Computed values

NaCl-type CaSe was studied in r2SCAN meta-GGA, where its unit cell volume equals 209.6 Å³ and its number of atoms in the cell equals 8.
Cd5STe4 (Cm, No. 8) was studied in r2SCAN meta-GGA, where its unit cell volume equals 663.5 Å³, its number of formula units Z equals 2 and its volume per atom equals 33.17 Å³.
BaMgScF7 (Amm2, No. 38) was studied in r2SCAN meta-GGA, where its unit cell volume equals 272.4 Å³ and its number of atoms in the cell equals 20.
Within r2SCAN meta-GGA, Sn2Ge9Si (P3m1, No. 156) is found to have a unit cell volume (Z = 1) of 294.7 Å³.
Within r²SCAN+D4, C5H3N2Cl5 (P1, No. 1) is found to have a unit cell volume (15 atoms) of 236.0 Å³.
Within MEAM (force field), Mn3CoNi8 (P4/mmm, No. 123) is found to have a unit cell volume of 135.4 Å³, a number of atoms in the cell of 12 and a volume per atom of 11.28 Å³.
NaBiHf2O6 (Fm-3m, No. 225) was studied in SevenNet-l3i5 (machine-learned potential), where its unit cell volume equals 555.3 Å³ and its number of atoms in the cell equals 40.
Within r2SCAN meta-GGA, MgPt2 (Fd-3m, No. 227) is found to have a unit cell volume of 413.2 Å³, a number of formula units Z of 8 and a volume per atom of 17.21 Å³.